Simulation summary

Crystal  Space group  Case  Theory  Energy of fluorine adsorption with the regularized-restored SCAN (r²SCAN) functional [eV]
(010)-oriented Ni₃Te surface  #63  slab: large  r²SCAN  -0.12